Computed values

(101̄0) ReB2-type tungsten diboride surface [P6₃/mmc]; learned potential, on a structure that it relaxed and DFT didn't; N adsorption energy from a machine-learned potential (structure relaxed with the same potential) -1.35 eV; O adsorption energy from a machine-learned potential (structure relaxed with the same potential) -1.62 eV; E_ads(N) − E_ads(O) (MLIP relaxation and energies) 0.27 eV